Computed values

## GeSiAsP (space group P3m1, trigonal)
r²SCAN+rVV10 shifted to the HSE06 gap results
computed absorption onset relative to the band gap: 1.44 eV
lowest photon energy with direct absorption coefficient α_dir ≥ 10 μm⁻¹: 2.66 eV
direct absorption coefficient at 589 nm: 0.36 per μm
ideal solar cell efficiency η (thickness L = 0.5 μm, direct absorption): 4.8 %

## Y₆AsP₃Se₂ (space group C2/m, monoclinic)
r2SCAN results
elastic constant C46: -9.0 GPa

## Fe₈Cr (space group I4/mmm, tetragonal)
r²SCAN + SOC results
magnetocrystalline anisotropy energy per unit volume: 0.49 MJ/m³
magnetic anisotropy ΔE: 0.036 meV per magnetic atom
anisotropy field: 0.63 T
dimensionless magnetic hardness (κ): 0.40
theoretical maximum energy product: 658 kJ/m³
μ₀M_spin: 1.95 T

## LaCuGe2 (space group Cmcm)
r2SCAN results
root-mean-square Fermi velocity: 0.60 ×10⁶ m/s
ħω_ln: 12 meV
Allen–Dynes root-mean-square phonon frequency ω_2: 14 meV
λ⟨ω²⟩: 84 meV²
phonon energy ħω where cumulative λ(ω) reaches λ/2: 12 meV
ħω_max: 30 meV

## InSeF (space group C2/m)
r²SCAN+rVV10 results
in-plane electron effective mass: 0.25 m₀
density-of-states mass of conduction electrons: 0.25 m₀
conduction band effective density of states N_c at 300 K: 3.1e+18 cm^-3
ΔE to next CB: 2.07 eV
valence-band hole effective mass: 0.71 m₀
m_h* (∥ layers): 0.53 m₀

## Ga2AlP3 (space group Pm), neutral Al vacancy (site 2 of 2), 24-atom cell
r²SCAN+D3(BJ)-ATM results
computed maximum gap around the Fermi energy: 1.523 eV
computed energy gap between occupied and unoccupied states: 0.000 eV

## SnTa₃ (space group Pm3̄n, cubic), substitutional Mg impurity at the Ta site (Mg_Ta), 1 out of 24
r2SCAN results
cell length a: 5.298 Å
average of the 14 shortest interatomic distances from the doping site: 3.119 Å
per-atom volume change ΔV/V_0: 0.305 %

## SnHf₂O₆ (space group Pbcn, orthorhombic)
r²SCAN+rVV10 results
D_calc: 8.76 g/cc
ΔE vs. competing phases: 33 meV/atom
cohesive energy E_c: 6.96 eV/atom

## cubic LaN(100) with a tetragonal Cu₂CdSnS₄(001) overlayer
r²SCAN+rVV10 with HSE06 band edges results
VBM of Cu₂CdSnS₄ relative to LaN: -0.64 eV
CBM of Cu₂CdSnS₄ relative to LaN: -0.21 eV

## Pd₂CaGeSi (space group P4/nmm, tetragonal)
r2SCAN results
formation energy per atom: -0.74 eV/atom

## V6AuSb (space group Pm-3)
r2SCAN results
mean atomic volume: 15.2 Å³ per atom

## SiAsTe₃ (space group R3̄, rhombohedral), positive charge carriers (holes)
HSE06 + SOC results
Seebeck coefficient at 600 K and a carrier concentration of 1e+18 cm⁻³: 615 uV/K
Seebeck coefficient at 600 K and a carrier concentration of 1e+19 cm⁻³: 417 uV/K
Seebeck coefficient at 600 K and a carrier concentration of 1e+20 cm⁻³: 220 uV/K
Seebeck coefficient at 600 K and a carrier concentration of 1e+21 cm⁻³: 60 uV/K